Crystal & Symmetry & Theory & Computed Eg [eV] \\
\hline
AgBPbO4 & I-4 & r²SCAN+rVV10 & 0.0 \\